CdZnI3Br (P1) by rev-vdW-DF2 => electron effective mass 0.33 m_0
Mg2Zn2STe3 (Pm) by WC => electron effective mass 0.12 m_0